Calculated properties

## Sr2YGaS5 (Cmc2_1)
r²SCAN results
energy above hull: 19 meV/atom
cohesive energy: 4.84 eV/atom
density: 3.79 g/cm³

## amorphous 70.9In2O3–29.1WO3 (mol%)
r2SCAN with HSE06's shift results
remark: a learned potential made the glass
computed Tauc gap: 3.120 eV
refractive index at 633 nm: 2.118